Simulation summary

crystal	space group	functional	remark	bulk over shear modulus	longitudinal sound speed [km/s]	transverse sound speed [km/s]	mean sound speed [km/s]	Debye temperature [K]	minimum lattice thermal conductivity [W/(m K)]
Hf₄TaC₅	I4/m, #87	DFT-r2SCAN	metallic, and in good metals electrons carry most of the heat	1.25	6.48	4.03	4.44	575	1.5
Ca₃Mg₃Zn₈	Immm, #71	DFT-r2SCAN	metallic, and in good metals electrons carry most of the heat	1.76	4.62	2.62	2.92	319	0.74
Pt₇GaGe₂	I4/mmm, #139	DFT-r2SCAN	metallic, and in good metals electrons carry most of the heat	3.88	4.17	1.82	2.06	244	0.69
NaZn(CO₃)(OH)	Pc, #7	DFT-r2SCAN	-	2.78	5.11	2.52	2.83	385	1.2
AgAu₆Ga	Amm2, #38	DFT-r2SCAN	metallic, and in good metals electrons carry most of the heat	8.94	3.10	0.97	1.10	127	0.42
Ti₂FeNiPt₂Al₂	P4̄m2, #115	DFT-r2SCAN	metallic, and in good metals electrons carry most of the heat	2.97	5.27	2.54	2.86	353	0.99
Ta4Rh	I4/m	DFT-r2SCAN	metallic, and in good metals electrons carry most of the heat	3.02	4.48	2.15	2.42	279	0.74
RbAcPdO3	C2/m	DFT-r2SCAN	-	1.91	4.11	2.28	2.54	290	0.71